Compound & Symmetry & Theory & Result \\
\hline
Mo₃ReS₈ & P6̄m2, no. 187 & PBE+D3(BJ) & unit-cell volume 206.1 Å³; number of atoms in the cell 12 \\
rhombohedral LaGaO3 & R-3c & r2SCAN & unit-cell volume (hexagonal axes, 30 atoms) 353.7 Å³; volume per atom 11.79 Å³ \\
As$_5$In$_3$O$_{12}$ & I-43m & r2SCAN & unit cell volume (80 atoms) 1089 Å³; volume per atom 13.61 Å³ \\
CLaSi$_2$V$_2$ & P4/mmm & PBEsol & volume of the unit cell (Z = 1) 90.75 Å³ \\